Calculated properties

Formula	Symmetry	Case	Theory	Remark	Result
GaMg3	No. 194	-	r²SCAN	-	interband imaginary permittivity ε″ at 3 eV 7.4; interband imaginary permittivity ε″ at 5 eV 1.2
Ba2SiSe4	P21/m	Se vacancy, site 4f at 0.01 0.51 0.28, in the growth that favours it most	r2SCAN+rVV10 with HSE06 band edges	further charges may be stable	defect formation energy at mid-gap 1.30 eV
NaCdScF6	P42nm	-	r2SCAN + spin-orbit coupling	-	valence-band spin-splitting energy 0.00 meV; conduction-band spin splitting 0.00 meV
Fe4RbSb12	No. 204	-	r²SCAN	-	largest atomic magnetic moment 1.73 μ_B; μ_0M_s 0.00 T; absolute value of the spin polarization at EF 0.00 %; energy of the lowest non-ferromagnetic order relative to the ferromagnetic state -61 meV per magnetic atom
murchisite (Cr5S6)	-	-	r²SCAN	-	EFG tensor eigenvalue Vzz for S -3.22 ×10²¹ V/m²; EFG asymmetry (S) 0.28; magnitude of CQ(S) 5.41 MHz; highest S NQR frequency 2.74 MHz
Hf3N4	No. 12	-	r²SCAN	-	ΔE relative to I-43d -85.87 meV/atom
Cu2CoBr6	Ibam	-	r2SCAN+U+rVV10	-	total magnetic moment per atom 0.0 μB/atom
Nb3NiSi3	C2/m	-	r²SCAN	-	bare conduction-electron plasma energy Ep 2.84 eV; unscreened plasma energy (minimum over polarisation directions) 2.48 eV; lowest plasmon energy 20.31 eV; solar-weighted absorptance of an optically thick sample 45 %; visible transmittance T_vis at a film thickness of 10 nm 24 %; width of the energy range where the principal components of Re ε differ in sign 0.00 eV
Au12Ba	No. 139	-	r²SCAN	-	formation enthalpy -0.2 eV/atom
Al2CoRu	No. 65	-	MACE-MPA-0 (machine-learned potential)	without LO-TO splitting	highest phonon wavenumber at q = 0 (without LO–TO splitting) 391 cm^-1
La6Se5Sn	No. 12	-	r2SCAN+rVV10	-	occupation n_5d per La atom 2.1; occupation n_4f per La atom 0.2; EF-referenced center of mass of the occupied La 4f partial DOS -2.16 eV; occupation n_5s per Sn atom 1.3; EF-referenced center of mass of the occupied Sn 5s partial DOS -7.14 eV; occupation n_5p per Sn atom 3.0
alpha-O8P2Sr3	-	-	PBE+D3	-	orientation-averaged shear modulus G 45.6 GPa; isotropic Young's modulus 117 GPa; isotropic transverse contraction ratio 0.285; c11 149 GPa; c12 62.2 GPa; c13 51.9 GPa